Computed values

Task: estimate the DFT (PBEsol) result for NaSnAs [P63mc] (same cell size and shape as NaSnP).
Answer: avg. NN distance r_NN 2.755 Å and average nearest-neighbor distance at the 3-coordinate As site 2.644 Å

Task: estimate the DFT (PBEsol) result for TiAu [P4/nmm] (same cell size and shape as TiCu).
Answer: avg. NN distance r_NN 2.564 Å and average nearest-neighbor distance at the 9-coordinate Au site 2.664 Å

Q: What does DFT (r2SCAN) give for AlBN2 [P-4m2] (shear strain of +3% between the [001] and [100] directions)?
A: The avg. NN distance r_NN is 1.699 Å, the minimum first-shell distance around Al is 1.821 Å and the longest Al–neighbour distance in the first coordination sphere is 1.846 Å.

Q: What does DFT (PBEsol) give for AlMoC2 [P-6m2] (on the lattice of AlNbC2)?
A: The avg. NN distance r_NN is 2.050 Å and the average nearest-neighbor distance at the 4-coordinate Mo site is 2.098 Å.

Q: What does DFT (PBEsol) give for MoRuNiAl [P4mm] (same cell size and shape as TaRuNiAl)?
A: The avg. NN distance r_NN is 2.570 Å and the average nearest-neighbor distance at the 14-coordinate Mo site is 2.817 Å.

Q: What does DFT (PBEsol) give for InAl2N3 [P3m1] ((0001) biaxial strain, ε_∥ = +3%, ε_⊥ = 0)?
A: The avg. NN distance r_NN is 1.948 Å, the minimum first-shell distance around N is 1.880 Å and the longest N–neighbour distance in the first coordination sphere is 2.196 Å.

Task: estimate the DFT (r2SCAN) result for GeSi3 [P3m1] ((0001) biaxial strain, ε_∥ = -3%, ε_⊥ = 0).
Answer: avg. NN distance r_NN 2.320 Å, minimum first-shell distance around Ge 2.330 Å and longest Ge–neighbour distance in the first coordination sphere 2.383 Å

Q: What does DFT (PBEsol) give for a (100)-oriented surface of ZrTiSi2 [Pmn21] (3.7 Å thick film)?
A: The avg. NN distance r_NN is 2.502 Å, the extent of the slab's atomic coordinates along the surface normal is 2.090 Å and the minimum distance between any two atoms is 2.390 Å.

Q: What does DFT (PBEsol) give for InGaN2 [R3m] (same cell size and shape as InAlN2)?
A: The avg. NN distance r_NN is 1.968 Å and the average nearest-neighbor distance at the 4-coordinate Ga site is 1.970 Å.

Task: estimate the DFT (PBEsol) result for Ti2Mo [P-3m1] (same cell size and shape as W2Mo).
Answer: avg. NN distance r_NN 2.688 Å and average nearest-neighbor distance at the 8-coordinate Ti site 2.744 Å

Q: What does DFT (PBEsol) give for zinc-blende AlP [F-43m] (+2% axial strain along [111] at fixed cross-section)?
A: The avg. NN distance r_NN is 2.380 Å, the minimum first-shell distance around Al is 2.380 Å and the longest Al–neighbour distance in the first coordination sphere is 2.397 Å.

Q: What does DFT (PBEsol) give for rhombohedral Sb [R-3m] (+1% uniaxial strain along [1-100], other dimensions held)?
A: The avg. NN distance r_NN is 2.929 Å, the minimum first-shell distance around Sb is 2.929 Å and the longest Sb–neighbour distance in the first coordination sphere is 3.328 Å.